Task: estimate the r2SCAN+rVV10 result for rhombohedral InCdPSe (R3m, no. 160).
Answer: equilibrium volume at 300 K 26.95 Å³ per atom, density ρ at T = 300 K 5.19 g/cm³, static-lattice bulk modulus 62 GPa and K(T = 0 K) 61 GPa